DFT results

Q: What does PET-OMat, harmonic, at constant volume, on a structure that the potential relaxed and DFT didn't give for CrSnF7 (C2221)?
A: The constant-volume heat capacity C<sub>V</sub> at 298 K (MLIP, harmonic approximation) is 185.4 J/(mol K).

Task: estimate the r²SCAN result for Y6N5 (C2/m).
Answer: constant-volume heat capacity at 50 K 32 J/(mol K), constant-volume heat capacity at 100 K 106 J/(mol K), constant-volume heat capacity at 200 K 196 J/(mol K), constant-volume heat capacity at 298 K 233 J/(mol K), constant-volume heat capacity at 600 K 263 J/(mol K) and constant-volume heat capacity at 1000 K 271 J/(mol K)

Task: estimate the r²SCAN result for Rb2PdF4 (P4/mmm).
Answer: vibrational entropy at 50 K 38.5 J/(mol K), vibrational entropy at 100 K 95.9 J/(mol K), vibrational entropy at 200 K 181.3 J/(mol K), vibrational entropy at 298 K 240.8 J/(mol K), vibrational entropy at 600 K 354.9 J/(mol K) and vibrational entropy at 1000 K 442.4 J/(mol K)

Task: estimate the PBEsol+DMFT result for Mn<sub>2</sub>C (I4/mcm).
Answer: γ<sub>el</sub> 16.638 mJ/(mol K²)